First-principles data

MACE-MPA-0 (machine-learned potential) gives Ca2LaO3 (space group P-3m1) a bulk elastic modulus of 108 GPa.
DFT (r2SCAN) gives Zn2Pt9Pd (space group P4/mmm) a bulk elastic modulus of 241 GPa.
DFT (r2SCAN) predicts that Al8Pd3Y3 (space group C2/m) has a bulk elastic modulus of 103 GPa.
r²SCAN+rVV10 gives C3H10Cl2N2O4 (space group P-1) a bulk elastic modulus of 17 GPa.